First-principles data

rhombohedral Bi6In8Ca in R-3 / r²SCAN+rVV10 / distance to the convex hull 69 meV/atom / E_coh 2.67 eV/atom / electronic density of states at the Fermi level N(EF) 0.40 per eV per atom / unrenormalised electronic heat capacity coefficient 14.2 mJ/(mol K²) / ρ_calc 7.62 g/cc / formation energy with SOC -0.074 eV/atom
monoclinic Nb2HfTe6 in C2/m / r²SCAN+rVV10 / distance to the convex hull 67 meV/atom / E_coh 4.54 eV/atom / electronic density of states at the Fermi level N(EF) 0.26 per eV per atom / unrenormalised electronic heat capacity coefficient 5.49 mJ/(mol K²) / ρ_calc 7.45 g/cc / formation energy with SOC -0.622 eV/atom